Computed values

Crystal, Space group, Case, Functional, Result, measured
Ti2MoC2Si, "P63mc, hexagonal", -, N12, density of states within about 0.4 eV of the Fermi level 0.384 states/eV per atom, -
Ta3Al2C(100)/HfN(100) interface, -, -, r²SCAN+rVV10, work of separation 3.70 J/m²; shortest distance across 2.12 Å; contact potential 1.89 eV, -
PdGeRuO6, "P42nm, tetragonal", -, r2SCAN, volume 10.2 Å³ per atom, -
MgIrGe, P4/nmm, "(100) surface, 12.2 Å film", LDA+SOC, density of states within about 0.2 eV of the Fermi level 0.502 states/eV per atom, -
TiFeGa2, "P4/mmm, tetragonal", -, r2SCAN, plasma frequency 2.47 eV; rms Fermi velocity 3.58 ×10⁵ m/s; resistivity times mean free path 32.2 ×10⁻¹⁶ Ω m²; lowest plasma frequency 2.45 eV; highest plasma frequency 2.51 eV; resistivity times mean free path along best axis 30.1 ×10⁻¹⁶ Ω m², -
Pd2Au8Zn, "C2/m, monoclinic", -, r2SCAN, states at Fermi level with spin-orbit coupling 0.33 per eV per atom, -
NaYSe2, "R-3m, rhombohedral", -, r²SCAN+rVV10, bulk modulus 44 GPa, -
DyAgSn, "P63mc, hexagonal", -, r2SCAN, elastic constant (C11) 149 GPa; elastic constant (C12) 71.6 GPa; elastic constant (C13) 41.0 GPa; elastic constant (C33) 122 GPa; elastic constant (C44) 53.7 GPa, -
γ-copper(II) molybdate, "P-1, triclinic", "(0 1 -1) surface plane, terminated by 3 O, with O beneath, from the bulk band edges", r2SCAN, surface electron affinity 5.07 eV, -
C13H17ClN4O, "P-1, triclinic", -, r²SCAN+rVV10, mean Bader charge (C) 0.30 e; mean Bader charge (H) 0.14 e; mean Bader charge (O) -1.24 e; mean Bader charge (N) -1.07 e; mean Bader charge (Cl) -0.77 e, -
Hf2Ru6C, "Fm-3m, cubic", -, r2SCAN, volume 14.0 Å³ per atom, -
CaLa5Ag6, Cmmm, -, r2SCAN, energy of formation -0.27 eV per atom, -
Hf2MoB2, "P4/mbm, tetragonal", -, r2SCAN, energy of formation -0.67 eV per atom, -
wurtzite gallium(III) arsenide, "P63mc, hexagonal", -, r2SCAN, band gap's slope at 300 K -0.34 meV/K; band gap's zero point shift -60 meV; band gap's shift at 300 K -126 meV; band gap's change from 0 to 300 K -66 meV; mean electronic permittivity 11.10, "GaAs (cubic, F-43m): electronic permittivity = 10.9"
Ir6Zn3Al2Ga, "Immm, orthorhombic", sheared by +2.4% between the [001] and [010] axes, optB88-vdW, density of states within about 0.4 eV of the Fermi level 0.294 states/eV per atom, -
LaAlSiS5, "P21/c, monoclinic", -, r²SCAN+rVV10, energy of formation -1.48 eV per atom, -
BaAg2MgF6, "P21/c, monoclinic", -, r2SCAN, electron density of states mass 0.52 m_e; effective density of conduction states at 300 K 9.5e+18 per cm³; distance to the next conduction band 1.92 eV; hole mass 9.1 m_e; hole density of states mass 12 m_e; effective density of valence states at 300 K 1e+21 per cm³, -
Na2CeAcTe4, "P2/m, monoclinic", -, r²SCAN+rVV10 shifted to the HSE06 gap, refractive index at 589 nm (perpendicular to the bc plane) 2.47; refractive index at 589 nm (along b) 2.61; refractive index at 589 nm (along c) 2.61, -
ordered Sr0.75Ca0.25HfO3, "Pm, monoclinic", "vacant Sr site (VSr), Wyckoff 1b, (x, y, z) = (0.5, 0.5, 0.44)", r²SCAN with HSE06 band edges, unpaired electrons (charge +2) 0.00; unpaired electrons (charge +1) 1; unpaired electrons (charge 0) 0.00; unpaired electrons (charge -1) 1; unpaired electrons (charge -2) 0.00, -
Cs2Ca(SeO3)2, R-3m, -, r2SCAN, mean electron mass 2.30 electron masses, -
Mg3BeTe4, P-43m, -, LDA, static permittivity 8.3, -
Ca5Au6In, Immm, -, r2SCAN, interband ε2 (0.5 eV) 107; interband ε2 (0.75 eV) 65; interband ε2 (1 eV) 38; interband ε2 (1.25 eV) 22; interband ε2 (1.5 eV) 15; interband ε2 (2 eV) 9.0, -
Zr5Ru4Pt, "P4/mmm, tetragonal", -, r2SCAN, colour CIELAB (L*) 74; colour CIELAB (a*) 2; colour CIELAB (b*) 2; colour CIELAB (C*) 3, -
Sr2Zn3Si, Imm2, -, r2SCAN, energy of formation -0.34 eV per atom, -